First-principles data

TaNb₂MoC₄ [Pmm2] by DFT (r2SCAN) → cell volume 87.94 Å³, number of formula units Z 1
Ti₃ZrPb₄O₁₂ [I4mm] by hybrid DFT (HSE06) → unit-cell volume (40 atoms) 552.4 Å³
AlGa₃InP₂As₃ [Cm] by PET-OMAD-S (machine-learned potential) → cell volume 453.4 Å³, number of formula units Z 2
NpCdRa₂O₆ [Fm3̄m] by r²SCAN+U → unit cell volume (Z = 4) 657.6 Å³, volume per atom 16.44 Å³
AlCd2InO5 [P63/mmc] by DFT (r2SCAN) → volume of the unit cell 246.7 Å³, number of formula units Z 2
BiInAg [F4̄3m] by r²SCAN+rVV10 → volume of the conventional unit cell (Z = 4) 316.3 Å³, volume per atom 26.36 Å³
CaLi₂NaF₅ [Pmm2] by DFT (r2SCAN) → unit cell volume 104.4 Å³, number of atoms in the cell 9
In₂Cu₄TiZr [P4/mmm] by hybrid DFT (HSE06) → cell volume (8 atoms) 126.2 Å³